{"compound": "lanthanum scandium gallium oxide (La2ScGaO6)", "space_group": "#14", "method": "r²SCAN", "frequency ω of the strongest infrared-active mode [1/cm]": 270, "IR intensity of the most intense mode [km/mol]": 1172, "total IR intensity [km/mol]": 9993, "ω_LO,max [1/cm]": 655}